Mg2Ir3Si (P63/mmc) / GGA-PBEsol / unit cell volume 183.0 Å³ / number of atoms in the cell 12
MgHg₃S₂Te₂ (Pm) / r²SCAN / unit cell volume 239.1 Å³ / number of formula units Z 1 / volume per atom 29.89 Å³
TlVS₃ (P6₃mc) / r2SCAN+rVV10 / unit cell volume (10 atoms) 219.9 Å³
AlIrV2O8 (C2/m) / r2SCAN+U / unit-cell volume (48 atoms) 560.6 Å³ / volume per atom 11.68 Å³
Ti₆PtC₄ (Cmcm) / r²SCAN / cell volume V 528.0 Å³ / number of formula units Z 4 / volume per atom 12.00 Å³
Pb₃SeSTe (C2/c) / r²SCAN / volume of the unit cell 728.3 Å³ / number of atoms in the cell 24
AgCuCdSiTe4 (I-4) / LDA / conventional cell volume (16 atoms) 449.5 Å³
SnHfSSe3 (Pm) / r2SCAN+rVV10 / cell volume (Z = 1) 152.2 Å³ / volume per atom 25.36 Å³
SrCoMnThO₆ (P1̄) / r2SCAN+U / unit cell volume (Z = 2) 235.6 Å³
HfZrO4 (I41/a) / GGA-PBEsol / cell volume (24 atoms) 262.7 Å³
B2 NiGa (Pm3̄m) / GGA-PBE / unit cell volume (Z = 1) 24.85 Å³ / volume per atom 12.42 Å³
Rh₃Pb₂S₂ (R3̄m) / AM05 / volume of the unit cell (hexagonal axes, Z = 3) 394.8 Å³
Au₃NbSeS₂Te (Cm) / GGA-PBEsol / volume of the conventional unit cell (Z = 2) 421.5 Å³ / volume per atom 26.34 Å³
TiO₂(B) (C2/m) / r2SCANh / unit cell volume 286.6 Å³ / number of atoms in the cell 24
FeMn7C2 (P4/mmm) / LDA (remark: doubtful) / unit-cell volume (Z = 1) 98.09 Å³
FeIrPdGa (F-43m) / r2SCAN+rVV10 / cell volume V 220.2 Å³ / number of formula units Z 4
Zr₃Ta₅N₈ (Amm2) / r²SCAN / volume of the conventional unit cell (Z = 2) 354.4 Å³ / volume per atom 11.07 Å³
SnGeS₂ (P4/nmm) / rev-vdW-DF2 / volume of the conventional unit cell 188.2 Å³ / number of formula units Z 2 / volume per atom 23.52 Å³
SnSi₉ (Imm2) / GGA-PBEsol / volume of the conventional unit cell 424.8 Å³ / number of atoms in the cell 20 / volume per atom 21.24 Å³
Mn₂Fe₃CoNi₄ (P4mm) / GGA-PBE / unit-cell volume 111.1 Å³ / number of formula units Z 1
MgTe (F-43m) / r2SCAN+rVV10 / unit-cell volume (Z = 4) 267.8 Å³ / volume per atom 33.47 Å³
AgIn₂ (Fm3̄m) / r²SCAN / conventional cell volume (Z = 4) 289.4 Å³
SrCaU₂O₈ (P2/m) / r²SCAN / volume of the unit cell 476.3 Å³ / number of formula units Z 3 / volume per atom 13.23 Å³
Zn15Hf16RuO48 (P1) / HSE06 / volume of the conventional unit cell (Z = 1) 927.2 Å³ / volume per atom 11.59 Å³